* RbCrCl<sub>3</sub> (space group C2/c, no. 15): r2SCAN+U+rVV10 rms displacement along one axis at 298 K (Rb) 0.188 Å, rms displacement along one axis at 298 K (Cr) 0.138 Å, rms displacement along one axis at 298 K (Cl) 0.155 Å
* NbOIBr2 (space group C2): r2SCAN+rVV10 electron density of states mass 7.5 m_e, effective density of conduction states at 300 K 5.1e+20 per cm³, distance to the next conduction band 0.07 eV, hole mass 2.3 m_e, hole density of states mass 3.0 m_e, effective density of valence states at 300 K 1.3e+20 per cm³
* KSrBP<sub>2</sub>O<sub>8</sub> (space group Cc, no. 9): r2SCAN shifted to the HSE06 gap refractive index at long wavelengths 1.56, electronic permittivity 2.44, refractive index at 589 nm 1.57, birefringence at long wavelengths 0.015, birefringence at 589 nm 0.015, Abbe number 85
* Cu<sub>2</sub>MgO<sub>4</sub> (space group I4<sub>1</sub>/amd, no. 141): r2SCAN meta-GGA density 4.56 g/cm³, energy above competing phases 53 meV/atom, cohesive energy 4.21 eV/atom
* LaCoRhSn2 (space group P4/nmm): r2SCAN+SOC magnetic anisotropy constant -0.64 MJ/m³, magnetic anisotropy energy -0.42 meV per magnetic atom
* La<sub>2</sub>Ir<sub>4</sub>SnAs<sub>3</sub> (space group P-4m2, no. 115): r2SCAN meta-GGA shear modulus 53.8 GPa, Young's modulus 145 GPa, Poisson ratio 0.35, density 11.9 g/cm³, hydrostatic bulk modulus 156 GPa, universal anisotropy index 0.44
* Ti<sub>3</sub>MnPt<sub>12</sub> (space group Im-3m, no. 229): MACE-MPA-0 (machine-learned potential) (remark: without LO-TO splitting) top optical phonon 219 cm⁻¹
* YNiIr2B (space group P4/mmm): r2SCAN meta-GGA electrons per atom (filled shells, B 2p) 2.7, band centre from the Fermi level (filled shells, B 2p) -5.19 eV
* Ti<sub>3</sub>Rh<sub>2</sub>Ga<sub>3</sub> (space group P-62m, no. 189): r2SCAN meta-GGA resistivity times mean free path along worst axis 36.9 ×10⁻¹⁶ Ω m²
* TiVC2 (space group R-3m): DFT (PBEsol) lowest optical phonon at the zone centre (negative if imaginary) 236.6 cm⁻¹, resistivity from phonons at 300 K (in the basal plane) 23.76 μΩ cm, resistivity from phonons at 300 K (along c) 21.14 μΩ cm, electron-phonon coupling constant λ 0.490, electrons' mean free path at 300 K 5.023 nm
* Au<sub>2</sub>InSbSe<sub>4</sub> (space group P1, no. 1), at 300 kelvin: r2SCAN+rVV10 lattice thermal conductivity 0.47 W/(m K), isotopically pure lattice thermal conductivity 0.47 W/(m K), lattice thermal conductivity in 100 nm grains 0.40 W/(m K), lattice thermal diffusivity 0.33 mm²/s, isochoric heat capacity 1.42 MJ/(m³ K), heat capacity weighted anharmonic linewidth percent of frequency 4.8
* zinc telluride (ZnTe) (space group Cmcm, no. 63): r2SCAN+SOC (remark: The undoped crystal's own electrons and holes change the coefficient by 10 μV/K or more up to 10²¹ per cm³ at 300 K, up to 10²¹ at 600 K and up to 10²¹ at 900 K, and the second set's often at heavier doping and lower temperature too. Those values hang on the overlap, and on giving electrons and holes the same relaxation time. r2SCAN can close a real gap) undoped conductivity over relaxation time (300 K) 280 ×10¹⁸ per Ω m s, undoped conductivity over relaxation time (600 K) 280 ×10¹⁸ per Ω m s, undoped conductivity over relaxation time (900 K) 280 ×10¹⁸ per Ω m s
* BaMgSn6 (space group P4/mmm): r2SCAN meta-GGA states at the Fermi level 0.55 per eV per atom
* FeReAu<sub>2</sub>Ga<sub>4</sub> (space group P2/m, no. 10), (2,2) superlattice: PET-OMat-S (machine-learned potential) energy of formation 0.0 eV per atom
* Nb2Ru3Al (space group Cmmm): DFT (PBEsol) volume 15 Å³ per atom
* ZrTaNi<sub>2</sub>Au<sub>2</sub>Al<sub>2</sub> (space group P3m1, no. 156): r2SCAN meta-GGA volume 16 Å³ per atom
* La<sub>7</sub>FeBr<sub>12</sub> (space group R-3, no. 148): r2SCAN+rVV10 shifted to the HSE06 gap refractive index at 589 nm (across c) 2.98, refractive index at 589 nm (along c) 2.65
* NbPtZn (space group P6<sub>3</sub>/mmc, no. 194): r2SCAN meta-GGA shear modulus 79.4 GPa, Young's modulus 211 GPa, Poisson ratio 0.33, density 12.8 g/cm³, hydrostatic bulk modulus 204 GPa, universal anisotropy index 0.63
* Zr<sub>2</sub>Nb<sub>2</sub>Ru (space group I4/mmm, no. 139): r2SCAN meta-GGA elastic constant (C11) 257 GPa, elastic constant (C12) 95.4 GPa, elastic constant (C13) 107 GPa, elastic constant (C33) 250 GPa, elastic constant (C44) 42.8 GPa, elastic constant (C66) 51.8 GPa
* PuCu<sub>6</sub>Al<sub>6</sub> (space group Immm, no. 71): r2SCAN meta-GGA states at the Fermi level per eV per atom of its element (Pu 6d) 0.45, states at the Fermi level per eV per atom of its element (Pu 5f) 1.57, states at the Fermi level per eV per atom of its element (Cu 3d) 0.084, states at the Fermi level per eV per atom of its element (Al 3p) 0.24
* Nb<sub>3</sub>MoRu (space group C2/c, no. 15): r2SCAN meta-GGA lattice constant a 4.526 Å, lattice constant b 16.21 Å, lattice constant c 4.517 Å
* K2B6H6 (space group Fm-3m): r2SCAN meta-GGA mean phonon frequency (K) 105 cm-1, mean phonon frequency (B) 672 cm-1, mean phonon frequency (H) 1300 cm-1
* Mn<sub>3</sub>PtS<sub>8</sub> (space group R-3m, no. 166), at 600 kelvin: r2SCAN+rVV10 cubic forces at classical thermal displacements percent of harmonic 23, tunnelling percent of conductivity 2
* Na2CdUSe4 (space group P2/m): r2SCAN+rVV10 hole mass (along b) 0.62 m_e, hole mass (at 9° from a) 30 m_e
* Ta<sub>12</sub>Sn<sub>3</sub>Bi (space group Pmmm, no. 47): r2SCAN meta-GGA states at Fermi level with spin-orbit coupling 1.01 per eV per atom
* zinc-blende GaAs (space group F-43m), B on Ga's site next to Si on Ga's site: HSE06 hybrid DFT (remark: shallow levels aren't counted) only stable charge 1 e
* ordered Hf<sub>0.5</sub>Ti<sub>0.5</sub>Au (space group P4mm, no. 99), external pressure of 5 GPa: r2SCAN meta-GGA lowest optical phonon at the zone centre (negative if imaginary) 103.5 cm⁻¹
* Ta<sub>2</sub>Co<sub>3</sub>Ga(10-12) slab (space group P6<sub>3</sub>/mmc, no. 194): RPBE (remark: on (10−12), next to Co and Ta, at a higher saddle than the lowest, with the bond at 1.82 Å) transition-state energy for splitting N2 in RPBE 0.35 eV
* Mg2Zn3Te2O3 (space group P1): r2SCAN meta-GGA volume 17 Å³ per atom
* C<sub>4</sub>H<sub>3</sub>KN<sub>2</sub>O<sub>4</sub> (space group C2/c, no. 15): r2SCAN+rVV10 mean phonon frequency (K) 123 cm-1, mean phonon frequency (C) 868 cm-1, mean phonon frequency (O) 494 cm-1, mean phonon frequency (N) 778 cm-1, mean phonon frequency (H) 1606 cm-1
* Ta2O5 (space group Pmmn), +1.5% uniaxial strain along [010]: GW (G0W0@r2SCAN) computed band gap 3.8 eV [expt.: Ta2O5 (phase not stated): band gap 4.0 eV (n-type)]
* Rb<sub>2</sub>AgCuCl<sub>6</sub> (space group I4/mmm, no. 139): r2SCAN+U+rVV10 mean Bader charge (Rb) 0.88 e, mean Bader charge (Ag) 0.82 e, mean Bader charge (Cu) 0.94 e, mean Bader charge (Cl) -0.59 e